DFT results

Formula	Space group	System	Functional	Remark	Result	experimental value
BiSbPo3	R3m	-	r2SCAN+rVV10	-	atomisation energy per atom 2.63 eV atom⁻¹; electronic density of states at the Fermi level N(EF) 0.005 per eV per atom; γ_band 0.060 mJ/(mol K²); crystallographic density Dx 8.90 g/cc; spin-orbit-corrected formation energy per atom -0.043 eV atom⁻¹	-
Ni1 P4 Pt1	P21/c	element: Pt	HSE06, harmonic	-	upper edge divided by lower edge of the lowest-frequency gap in the HSE06 phonon spectrum (set to 1 without a gap) 1.02; zero-point vibrational energy calculated with HSE06 58.5 meV atom⁻¹; vibrational entropy at 298 K (HSE06) 115.8 J/(mol K); average vibrational frequency of Pt (HSE06) 166 1/cm; ⟨F⟩_Pt (HSE06) 377 N/m; per-axis RMS thermal displacement of Pt atoms at 0 K from HSE06 0.0246 Å	-
Li1 Pt1 V1 Zn1	F-43m	at the lattice parameters of LiNbPtZn	PBEsol+DMFT	-	Sommerfeld parameter γ 0.520 mJ/(mol K²)	-
amorphous Ta65N35	-	-	r²SCAN	a learned potential made the glass; some cells are partly ordered	density of states N(EF) 0.41 per eV per atom; Sommerfeld parameter γ without mass enhancement 1.17 ×10⁻⁴ k_B/K per atom	-
orthorhombic Bi2Se3	Pnma	-	r2SCAN+rVV10	-	constant-volume heat capacity at 50 K 65.0 J/(mol K); constant-volume heat capacity at 100 K 101.5 J/(mol K); constant-volume heat capacity at 200 K 118.0 J/(mol K); constant-volume heat capacity at 298 K 121.5 J/(mol K); constant-volume heat capacity at 600 K 124.0 J/(mol K); constant-volume heat capacity at 1000 K 124.5 J/(mol K)	Bi2Se3 (R-3m): heat capacity = 124.3 J/(mol K) (298 K)
alpha-LiAlH4	P21/c	-	r²SCAN	-	phonon contribution to the entropy (T = 50 K) 4.8 J/(mol K); phonon contribution to the entropy (T = 100 K) 18.6 J/(mol K); phonon contribution to the entropy (T = 200 K) 48.6 J/(mol K); phonon contribution to the entropy (T = 298 K) 75.0 J/(mol K); phonon contribution to the entropy (T = 600 K) 140.4 J/(mol K); phonon contribution to the entropy (T = 1000 K) 202.2 J/(mol K)	standard entropy = 78.7 J/(mol K) (298 K)
Al12 Pt7 Y2	P-6	-	r²SCAN	-	energy above the hull (EAH) 22 meV atom⁻¹; atomisation energy per atom 5.41 eV atom⁻¹; electronic density of states at the Fermi level N(EF) 0.19 per eV per atom; γ_band 9.5 mJ/(mol K²); crystallographic density Dx 8.84 g/cc; spin-orbit-corrected formation energy per atom -1.056 eV atom⁻¹	-
MgZr4S8	C2/m	-	r²SCAN	-	energy above the hull (EAH) 19 meV atom⁻¹; atomisation energy per atom 5.49 eV atom⁻¹; electronic density of states at the Fermi level N(EF) 0.39 per eV per atom; γ_band 11.8 mJ/(mol K²); crystallographic density Dx 3.76 g/cc	-
Ir1 La5 Se4	I4/mmm	-	r2SCAN+rVV10	-	energy above the hull (EAH) 23 meV atom⁻¹; atomisation energy per atom 5.91 eV atom⁻¹; electronic density of states at the Fermi level N(EF) 0.59 per eV per atom; γ_band 13.8 mJ/(mol K²); crystallographic density Dx 7.15 g/cc; spin-orbit-corrected formation energy per atom -1.951 eV atom⁻¹	-
amorphous hafnium silicon oxynitride (Hf0.91Si0.09O1.405N0.396)	-	-	r2SCAN+rVV10	a learned potential made the glass	S_vib(300 K) 2.42 k_B per atom; zero-point energy (ZPE) 70.9 meV atom⁻¹	-
Ag1 Hf2 Mo1	P4/mmm	-	PBEsol+DMFT	-	Sommerfeld parameter γ 7.696 mJ/(mol K²)	-
Hf2 Ir3 Rh3	Pmmm	-	r²SCAN	-	energy above the hull (EAH) 1 meV atom⁻¹; atomisation energy per atom 7.12 eV atom⁻¹; electronic density of states at the Fermi level N(EF) 0.72 per eV per atom; γ_band 13.52 mJ/(mol K²); crystallographic density Dx 17.01 g/cc; spin-orbit-corrected formation energy per atom -0.817 eV atom⁻¹	-
S2 Se4 Ta1 V2	P3m1	-	r2SCAN+rVV10	-	energy above the hull (EAH) 34 meV atom⁻¹; atomisation energy per atom 4.87 eV atom⁻¹; electronic density of states at the Fermi level N(EF) 0.23 per eV per atom; γ_band 4.86 mJ/(mol K²); crystallographic density Dx 5.88 g/cc; spin-orbit-corrected formation energy per atom -0.960 eV atom⁻¹	-
Co1 Fe1 Ni1 V1	Pmmm	-	PBEsol+DMFT	-	Sommerfeld parameter γ 23.428 mJ/(mol K²)	-
solid Fe3Sn2	-	-	r²SCAN	-	reaction volume change ΔV/V0 (elements → compound) -9.06 %; enthalpy of formation 9.85 kJ/mol; formation energy relative to competing phases 10.0 kJ/mol	-
C15 PuNi2	-	-	r²SCAN	-	energy above the hull (EAH) 0.0 meV atom⁻¹; atomisation energy per atom 4.49 eV atom⁻¹; electronic density of states at the Fermi level N(EF) 0.51 per eV per atom; γ_band 3.60 mJ/(mol K²); crystallographic density Dx 13.46 g/cc; spin-orbit-corrected formation energy per atom -0.330 eV atom⁻¹	density = 13.1 g/cm³ (Cu2Mg type, X-ray)
Co1 In2 Ni2	I4mm	-	PBEsol+DMFT	-	Sommerfeld parameter γ 23.745 mJ/(mol K²)	-
Cu1 Ir1 S4	P21/c	-	r²SCAN	-	energy above the hull (EAH) 55 meV atom⁻¹; atomisation energy per atom 4.14 eV atom⁻¹; electronic density of states at the Fermi level N(EF) 0.20 per eV per atom; γ_band 2.82 mJ/(mol K²); crystallographic density Dx 6.75 g/cc; spin-orbit-corrected formation energy per atom -0.334 eV atom⁻¹	-
Li3 Pd8 Pt1	R-3m	-	PBEsol+DMFT	-	Sommerfeld parameter γ 15.40 mJ/(mol K²)	-
Cu1 Sc3 Zn2	Cmmm	-	r²SCAN	-	energy above the hull (EAH) 5 meV atom⁻¹; atomisation energy per atom 3.51 eV atom⁻¹; electronic density of states at the Fermi level N(EF) 0.73 per eV per atom; γ_band 10.26 mJ/(mol K²); crystallographic density Dx 5.07 g/cc	-
Cr1 Mg1 Zn4	F-43m	-	r²SCAN	-	energy above the hull (EAH) 37 meV atom⁻¹; atomisation energy per atom 1.95 eV atom⁻¹; electronic density of states at the Fermi level N(EF) 0.19 per eV per atom; γ_band 2.70 mJ/(mol K²); crystallographic density Dx 6.15 g/cc	-
Cr1 Mg2 Mo1 N4	P-3m1	superlattice period 2 + 2	PBEsol+DMFT	-	Sommerfeld parameter γ 1.800 mJ/(mol K²)	-
W2MoSiC4	P3m1	P3m1 order with 40% unlike pairs	PBEsol+DMFT	-	Sommerfeld parameter γ 10.464 mJ/(mol K²)	-
N4 Nb3 Ta1	P-6m2	-	a learned potential, quasi-harmonic to first order, at constant pressure, without any electrons' part, on a structure that the potential relaxed and DFT didn't	-	heat capacity at constant pressure at 300 K by a learned potential 145.6 J/(mol K)	-